Ba2RuAlO6 (space group Fm-3m, cubic)
functional: DFT-HSE06
remark: not the ground state
unit cell volume (Z = 4): 486.7 Å³

SrCaZr2O6 (space group P4/mmm)
functional: PBE+U
unit cell volume: 143.6 Å³
number of atoms in the cell: 10
volume per atom: 14.36 Å³

La4IrZn3 (space group Fmmm)
functional: DFT-PBEsol
unit cell volume (Z = 4): 775.9 Å³

HTaO3 (space group R-3c, rhombohedral)
functional: LAK
unit cell volume (hexagonal axes): 273.4 Å³
number of formula units Z: 6